Calculated properties

Within r²SCAN, harmonic, Ti4GaC2 [Cmcm] is found to have a maximum phonon wavenumber at the r2SCAN level of 631 1/cm, a r2SCAN frequency of the softest cell-doubling mode (imaginary shown as negative) of 64 1/cm, an upper edge divided by lower edge of the lowest-frequency gap in the r2SCAN phonon spectrum (set to 1 without a gap) of 1.31 and a harmonic ρc_v(298 K) from r2SCAN of 2.52 MJ/(m³·K).